Q: What does hybrid DFT (HSE06) give for the point defect F_Se in SrLaAsSe in R3m?
A: The transition level above valence band (+1/0) is 1.35 eV and the transition level below conduction band (+1/0) is 0.02 eV.

Task: estimate the hybrid DFT (HSE06) result for the point defect Li_Zn in lanthanum zinc aluminum sulfide La3ZnAlS7 in P6_3.
Answer: transition level above valence band (+1/-1) 0.50 eV and transition level below conduction band (+1/-1) 2.81 eV

Q: What does hybrid DFT (HSE06) give for the point defect H_i in magnesium boride MgB7 in Imma?
A: The transition level above valence band (+1/-1) is 1.93 eV and the transition level below conduction band (+1/-1) is 0.23 eV.

Q: What does hybrid DFT (HSE06) give for a Ga_Ti-Al_Ti pair in rutile TiO2 in P4_2/mnm (remark: sensitive to the host's soft mode)?
A: The transition level above valence band (0/-2) is 0.49 eV and the transition level below conduction band (0/-2) is 2.89 eV.

Q: What does r2SCAN+rVV10 with HSE06 band edges give for interstitial O in V2O3(SeO3)2 in P21/c?
A: The transition level above valence band (+4/+3) is 0.02 eV and the transition level below conduction band (+4/+3) is 3.28 eV.

Q: What does hybrid DFT (HSE06) give for the point defect V_Cd in ordered CdSe0.5S0.5 in P3m1 (Wyck. 1b, frac. coords. 1/3 2/3 0.48) (remark: further charges may be stable)?
A: The transition level above valence band (+2/0) is 0.52 eV, the transition level below conduction band (+2/0) is 1.22 eV, the transition level above valence band (0/-2) is 0.85 eV and the transition level below conduction band (0/-2) is 0.88 eV.

Q: What does r2SCAN with HSE06 band edges give for O vacancy in ilmenite-type ZnGeO3 in R-3 (remark: further charges may be stable)?
A: The transition level above valence band (+2/0) is 3.07 eV and the transition level below conduction band (+2/0) is 1.35 eV.

Q: What does PBE0 give for a Zn_Ga-Ca_Ga pair in β-Ga2O3 in C2/m (remark: the host may rearrange around Ca_Ga–Zn_Ga(+1))?
A: The transition level above valence band (+1/0) is 0.90 eV.

Task: estimate the r2SCAN with HSE06 band edges result for the point defect V_Te in Sr2TeF2 in I4/mmm (remark: further charges may be stable).
Answer: transition level above valence band (+2/+1) 1.53 eV, transition level below conduction band (+2/+1) 1.59 eV, transition level above valence band (+1/0) 2.27 eV and transition level below conduction band (+1/0) 0.85 eV

Q: What does hybrid DFT (HSE06) give for the point defect Hg_Ag in AgCuHgSiS4 in I-4?
A: The transition level above valence band (+1/0) is 1.45 eV and the transition level below conduction band (+1/0) is 0.01 eV.

Q: What does hybrid DFT (HSE06) give for an Y_Hf-Sr_Hf pair in ordered Hf0.5Zr0.5O2 in Pc (ordered alloy) (remark: the host may rearrange around Sr_Hf–Y_Hf(+1))?
A: The transition level above valence band (+1/0) is 0.66 eV and the transition level below conduction band (+1/0) is 4.92 eV.

Task: estimate the DD-RSH-CAM result for B vacancy in alpha-B in R-3m (site 18h at 0.14 0.86 0.14).
Answer: transition level above valence band (0/-1) 0.53 eV, transition level below conduction band (0/-1) 1.61 eV, transition level above valence band (-1/-2) 1.60 eV and transition level below conduction band (-1/-2) 0.53 eV

Q: What does DD-RSH-CAM give for the point defect F_O in cubic CeO2 (remark: further charges may be stable)?
A: The transition level above valence band (+1/0) is 3.34 eV and the transition level below conduction band (+1/0) is 1.60 eV.

Task: estimate the hybrid DFT (HSE06) result for Te on Bi's site in Mg3BiN in Pm-3m.
Answer: transition level above valence band (+1/0) 1.26 eV and transition level below conduction band (+1/0) 0.00 eV

Q: What does hybrid DFT (HSE06) give for the point defect Al_Ge in Ag2GeTe2S in Cmc2_1?
A: The transition level above valence band (0/-1) is 0.05 eV and the transition level below conduction band (0/-1) is 0.63 eV.

Q: What does DD-RSH-CAM give for Mn on Ba's site in cubic BaF2 in Fm-3m (remark: further charges may be stable)?
A: The transition level above valence band (+3/+2) is 1.79 eV, the transition level below conduction band (+3/+2) is 10.67 eV, the transition level above valence band (+2/+1) is 3.66 eV, the transition level below conduction band (+2/+1) is 8.80 eV, the transition level above valence band (+1/0) is 5.46 eV and the transition level below conduction band (+1/0) is 7.00 eV.

Q: What does hybrid DFT (HSE06) give for the point defect H_i in CuAu-ordered In0.5Ga0.5P in P-4m2?
A: The transition level above valence band (+1/-1) is 1.28 eV and the transition level below conduction band (+1/-1) is 0.49 eV.

Task: estimate the DFT (r2SCAN) result for the point defect Co_i in Al50N50 glass (site-averaged) (remark: the same calculation in HSE06 failed its lab check in oxides; a learned potential made the glass).
Answer: transition level above valence band (+3/+2) -0.44 eV, transition level above valence band (+2/+1) 0.49 eV and transition level above valence band (+1/0) 2.01 eV

Q: What does hybrid DFT (HSE06) give for a Si_C-N_C pair in 4H-SiC in P6_3mc (remark: at or just beyond a band edge in HSE06)?
A: The transition level above valence band (+2/+1) is -0.04 eV and the transition level below conduction band (+2/+1) is 3.18 eV.

Task: estimate the hybrid DFT (HSE06) result for Al on Sn's site next to Zn on Sn's site in rutile SnO2 in P42/mnm (remark: the host may rearrange around Al_Sn–Zn_Sn(0); the host may rearrange around Al_Sn–Zn_Sn(-1)).
Answer: transition level above valence band (0/-1) 1.05 eV and transition level below conduction band (0/-1) 1.79 eV

Q: What does r2SCAN with HSE06 band edges give for the point defect V_O in titanium tin oxide TiSn3O8 in Immm (lattice site 8m, reduced coordinates (0.24, 0, 0.19)) (remark: further charges may be stable)?
A: The transition level above valence band (+2/0) is 2.55 eV and the transition level below conduction band (+2/0) is 1.21 eV.

Task: estimate the r2SCAN with HSE06 band edges result for the point defect V_Ge in half-Heusler TiPtGe (remark: further charges may be stable).
Answer: transition level above valence band (-2/-3) 1.06 eV, transition level below conduction band (-2/-3) 0.57 eV, transition level above valence band (-3/-4) 1.17 eV and transition level below conduction band (-3/-4) 0.45 eV

Task: estimate the r2SCAN with HSE06 band edges result for the point defect Pd_Te in BaPdTeO6 in P312.
Answer: transition level above valence band (-1/-2) 2.47 eV and transition level below conduction band (-1/-2) 0.85 eV

Task: estimate the r2SCAN+rVV10 with HSE06 band edges result for the point defect N_C in C22H14 in P2_1 (crystallographic site 2a located at 0.4, 0.46, 0.58).
Answer: transition level above valence band (+1/0) 1.19 eV and transition level below conduction band (+1/0) 1.77 eV